Calculated properties

GdNi (space group Cmcm); AM05; cell volume (Z = 4): 156.0 Å³
rhombohedral Ba4SrTe5 (space group R-3m, No. 166); HSE06; cell volume (hexagonal axes): 1272 Å³; number of formula units Z: 3
orthorhombic ZrTa3B4 (space group Pmm2, No. 25); r²SCAN; cell volume: 94.08 Å³; number of atoms in the cell: 8; volume per atom: 11.76 Å³
orthorhombic CoPt2Cu3 (space group Pmmm, No. 47); PBEsol; cell volume (Z = 1): 75.39 Å³; volume per atom: 12.57 Å³